Formula; Symmetry; Case; Theory; Ratio of the largest to the smallest principal lattice thermal conductivity at room temperature in r2SCAN with a Hubbard U correction; Mode-averaged phonon linewidth normalized by frequency at room temperature in r2SCAN with a Hubbard U correction [%]; Relative contribution of phonon coherences to the lattice thermal conductivity at room temperature (BTE, r2SCAN+U) [%]
CdNpO4; Cmmm; temperature: 300; Boltzmann equation in r2SCAN+U; 2.3; 2.4; 3.00